Calculated properties

r2SCAN meta-GGA gives K4Ta2Se9 (P-1) a cell volume (30 atoms) of 961.2 Å³.
PET-OMat-S (machine-learned potential) gives GeCPb6 (Cm) a cell volume of 493.3 Å³ and a number of formula units Z of 2.